Calculated properties

formula; space group; system; method; percentage of magnetic-ion-derived states at the poorer edge of the DMFT gap E_g, reported as 0 if E_g is zero or set by a wide band [%]
In8FeMn3Cu4O20; No. 25; double counting: following, kelvin: 600; PBEsol+DMFT at 600 K; 2
Co2Sn; Cmcm; -; PBEsol+DMFT at 600 K with a fixed double counting; 0.00
VNi2Sb; No. 194; double counting: fixed, bands: r2scan, kelvin: 600; r2SCAN+DMFT at 600 K with a fixed double counting; 0.00
CaTi2O4-type ferroferric oxide; -; u: 6.2, double counting: following, bands: pbesol, kelvin: 600; PBEsol+DMFT at 600 K with U = 6.2 eV; 35